| formula | space group | functional | mean interatomic distance between bismuth and its 15 nearest neighbouring atoms [Å] | mean interatomic distance between antimony and its 15 nearest neighbouring atoms [Å] |
|---|---|---|---|---|
| BiAl4Ni8Sb3 | Cm, No. 8 | DFT-LDA | 2.984 | 2.962 |